DFT results

compound & symmetry & theory & result \\
\hline
V4WC4 & I4/m & HSE & cell volume V (Z = 2) 175.7 Å³ \\
In3AlNAs3 & P3m1 & PBE+D3(BJ) & cell volume V 191.3 Å³; number of atoms in the cell 8 \\
magnesium zinc gallium oxide MgZnGa$_4$O$_8$ & R3m, no. 160 & GGA-PBEsol & cell volume V (hexagonal axes, 42 atoms) 431.4 Å³ \\
intermetallic Lu$_5$TiZn$_6$ & Immm, no. 71 & MACE-MPA-0 (machine-learned potential) & cell volume V (24 atoms) 485.3 Å³ \\